First-principles data

1. cubic CaRh₂O₄ (Fd3̄m, cubic): r2SCAN meta-GGA ΔE_hull 67 meV/atom, E_coh 5.07 eV atom⁻¹, calculated density 5.90 g/cm^3
2. monoclinic In₂AlP₂As (Cm, monoclinic): DFT (PBEsol) longitudinal acoustic velocity (polycrystalline average) 5.047 km s⁻¹, polycrystalline transverse sound velocity 2.754 km s⁻¹, θ_D from the mean sound velocity 315.0 K
3. wurtzstannite Cu₂MnGeSe₄: r2SCAN meta-GGA average frequency weighted by the Cu partial VDOS 119 cm-1, average frequency weighted by the Mn partial VDOS 155 cm-1, average frequency weighted by the Ge partial VDOS 191 cm-1, average frequency weighted by the Se partial VDOS 154 cm-1
4. La₃Y electrode on a-HfO₂: r2SCAN with HSE06 band edges (remark: a learned potential made the glass; doubtful) φ_Bp 4.523 eV
5. Zr8Pd3Zn (P4/mmm): r2SCAN meta-GGA second-order elastic constant C11 201 GPa, second-order elastic constant C12 78.1 GPa, second-order elastic constant C13 102 GPa, second-order elastic constant C33 142 GPa, second-order elastic constant C44 67.7 GPa, second-order elastic constant C66 46.7 GPa
6. orthorhombic yttrium oxytungstate (Y₂WO₆) (P2₁2₁2₁, orthorhombic): r2SCAN meta-GGA second-order elastic constant C44 64.1 GPa, second-order elastic constant C55 63.6 GPa, second-order elastic constant C66 70.6 GPa
7. FeI2 (C2/m), (001) surface, ending in I over Fe, from the bulk band edges: r2SCAN+U+rVV10 surface ionization energy 6.27 eV
8. Si₀.₅₅B₀.₂₃Al₀.₂₂O₀.₇₁N₀.₇₁ glass: r2SCAN+rVV10 (remark: a learned potential made the glass) phonon heat capacity C_v(100 K) in the harmonic approximation 0.211 kJ/(kg K), phonon heat capacity C_v(150 K) in the harmonic approximation 0.372 kJ/(kg K), phonon heat capacity C_v(200 K) in the harmonic approximation 0.518 kJ/(kg K), phonon heat capacity C_v(250 K) in the harmonic approximation 0.644 kJ/(kg K), phonon heat capacity C_v(300 K) in the harmonic approximation 0.751 kJ/(kg K), phonon heat capacity C_v(400 K) in the harmonic approximation 0.913 kJ/(kg K)
9. triclinic HgHBr (P1, triclinic): PET-OMAD-S+D3(BJ) (machine-learned potential) lowest zone-center optical phonon frequency (negative if imaginary) -67.81 cm-1
10. trigonal Rb₃V₅O₁₄ (P31m, trigonal): HSE06 hybrid DFT computed VBM–CBM gap 3.49 eV
11. AgMgRhF6 (P-31c): r2SCAN meta-GGA ΔE_hull 30 meV/atom, E_coh 4.03 eV atom⁻¹, calculated density 4.65 g/cm^3
12. Ba3Pt8Ga (R3m): r2SCAN meta-GGA 5d-projected local density of states at the Fermi level per eV per barium atom 0.11, 5d-projected local density of states at the Fermi level per eV per platinum atom 0.34, 4s-projected local density of states at the Fermi level per eV per gallium atom 0.009, 4p-projected local density of states at the Fermi level per eV per gallium atom 0.23
13. cubic Ni₂GeS₄ (Fd3̄m, cubic), ε_biax = -1.5% in the (001) plane: optB88-vdW density of electronic states g(E) within roughly 0.4 eV on either side of the Fermi level 0.690 states/eV per atom
14. rhombohedral SrGe₇P₁₂ (R3̄, rhombohedral), calculated at 300 K: r2SCAN meta-GGA lattice thermal conductivity (κ_l) along [100] 1.0 W m-1 K-1, κ_L,b 1.0 W m-1 K-1, lattice thermal conductivity along the c axis 0.71 W m-1 K-1
15. monoclinic RbNaZrS₃ (C2/c, monoclinic): r2SCAN+rVV10 ΔH_f -1.70 eV atom⁻¹
16. monoclinic YBiI₆ (C2, monoclinic): r2SCAN+rVV10 second-order elastic constant C11 24.5 GPa, second-order elastic constant C12 8.0 GPa, second-order elastic constant C13 5.0 GPa, second-order elastic constant C22 24.9 GPa, second-order elastic constant C23 5.1 GPa, second-order elastic constant C33 19.7 GPa
17. Mg (101̄0)/1L MoSe₂ contact: r2SCAN+rVV10 ideal work of separation (unrelaxed) 0.552 J/m^2, sheet-to-surface distance 2.567 Å, WF of the contact 3.756 eV
18. inverse spinel magnesium orthotitanate (Imma, orthorhombic): r2SCAN + SOC VB spin splitting 0.00 meV, spin-splitting coefficient α_VB 0.00 eV Å, conduction-band spin splitting Δ_c 0.00 meV, spin-splitting parameter α of the conduction band 0.00 eV Å
19. orthorhombic ordered ZnGa₂.₅Al₀.₅ (Immm, orthorhombic): r2SCAN meta-GGA second-order elastic constant C11 84.4 GPa, second-order elastic constant C12 68.5 GPa, second-order elastic constant C13 59.4 GPa, second-order elastic constant C22 69.1 GPa, second-order elastic constant C23 59.7 GPa, second-order elastic constant C33 82.0 GPa
20. Ta₃Ir electrode on a-HfO₂: r2SCAN meta-GGA (remark: a learned potential made the glass) metal work function after separation from the dielectric 3.969 eV, work of separation W_sep without relaxation 3.408 J/m^2
21. tetragonal AlInAs₂ (112) [zincblende (110)]/cubic BaTe (100): r2SCAN+rVV10 with HSE06 band edges VBO (AlInAs₂ − BaTe) 0.155 eV, CBO (AlInAs₂ − BaTe) -0.490 eV
22. monoclinic TiGeO₄ (P2₁/c, monoclinic), calculated at 300 K: r2SCAN meta-GGA C_V per unit volume 3.01 MJ/(m³ K), third- to second-order force ratio F_3/F_2 in percent at classical thermal displacements 13
23. tetragonal Nb₅Se₂ (I4/mmm, tetragonal): optB86b-vdW computed energy gap of a single layer in vacuum 0.00 eV
24. tetragonal PbZrN₂ (I4̄2d, tetragonal), lattice fixed to that of BaZrN₂: DFT (PBEsol) computed minimum direct energy gap 0.912 eV
25. monoclinic La₄Sb₂AsN₂ (C2/m, monoclinic): r2SCAN+rVV10 reflectance (λ = 450 nm) 31 %, reflectance (λ = 550 nm) 27 %, reflectance (λ = 633 nm) 25 %, reflectance (λ = 650 nm) 26 %
26. (001)-oriented orthorhombic NbCrP surface (Pnma, orthorhombic), Nb termination above P: r2SCAN meta-GGA local moment on the chromium atoms nearest the surface 2.42 μB
27. tetragonal Ti₄ZnGa₅ (P4/m, tetragonal): r2SCAN+DMFT at 600 K with a fixed double counting, paramagnetic band gap of the paramagnetic state from DMFT 0.0 eV, DMFT mass enhancement 1/Z 1.19, linear specific-heat coefficient γ (DMFT, per f.u.) 13.8 mJ/(mol K²), DMFT instantaneous local magnetic moment 1.608 μB, long-lived local magnetic moment (DMFT) 0.15 μB
28. tetragonal KMnP (P4/nmm, tetragonal), calculated at 600 K: r2SCAN meta-GGA median mean free path of heat-carrying phonons 22 nm, median group velocity v_g of the heat carriers 2.8 km s⁻¹, τ_median of heat-conducting phonons 7.3 ps
29. TiSnSe2 (R-3m): HSE06 hybrid DFT largest unsigned sphere-projected magnetic moment among titanium sites 0.49 μB
30. ε-bismuth(III) oxide, calculated at 300 K: r2SCAN meta-GGA lattice thermal conductivity (κ_l) along [100] 0.99 W m-1 K-1, κ_L,b 2.7 W m-1 K-1, lattice thermal conductivity along the c axis 1.5 W m-1 K-1
31. tetragonal SrAu₂Se₂ (I4₁/amd, tetragonal): r2SCAN+rVV10 ΔE_hull 64 meV/atom, E_coh 3.92 eV atom⁻¹, calculated density 8.13 g/cm^3, formation energy with SOC -0.905 eV atom⁻¹
32. tetragonal MgV₃Ru₄ (P4/mmm, tetragonal): r2SCAN meta-GGA second-order elastic constant C11 379 GPa, second-order elastic constant C12 138 GPa, second-order elastic constant C13 112 GPa, second-order elastic constant C33 308 GPa, second-order elastic constant C44 106 GPa, second-order elastic constant C66 111 GPa